Calculated properties

| Crystal | Symmetry | Theory | Remark | Result |
|---|---|---|---|---|
| strontium cobalt rhodium silicide (Sr$_{2}$CoRh$_{3}$Si$_{4}$) | #115 | r2SCAN | - | total magnetic moment 0.00 μB per formula unit |
| Nd-Zn-Ga compound NdZnGa$_{3}$ | #107 | r2SCAN | 4f moments left out | total spin moment 0.00 μB per formula unit |
| VNa$_{3}$P$_{2}$O$_{8}$ | #15 | PBE+U | another spin order may be lower | net magnetic moment 2.00 μB/formula unit |
| BeSO4 | Pc | PBE0 | - | net magnetisation per formula unit 0.00 μ_B |
| Tl$_{4}$CsClF$_{4}$ | #2 | r2SCAN+rVV10 | - | total spin moment 0.00 μB per formula unit |
| CsBiO2 | P-3m1 | r2SCAN | - | total magnetic moment 0.00 μB per formula unit |
| SnVS$_{2}$Se$_{2}$ | #164 | rVV10 | another spin order may be lower | net magnetic moment 1.03 μB/formula unit |
| manganese niobium vanadium oxide (Mn$_{2}$Nb$_{3}$VO$_{12}$) | #7 | r2SCAN+U | - | total spin moment 10.00 μB per formula unit |